Simulation summary

Calculations on tetragonal PtNbTa2 (#131) with r²SCAN yield an unscreened free-electron (Drude) plasma energy of 3.17 eV, a minimum unscreened plasma energy over polarizations of 3.00 eV, an energy of the lowest plasmon mode of 16.46 eV, a fraction of incident sunlight absorbed by an opaque specimen of 35 %, a T_lum (film thickness 10 nm) of 11 % and a spectral width of the hyperbolic regime of 0.00 eV. With HSE06, we obtain for interstitial H in amorphous HfSiO4 (remark: this method missed its lab check; a learned potential made the glass) a std. dev. over sites, vertical level vs. VBM, -1 → 0 of 0.17 eV.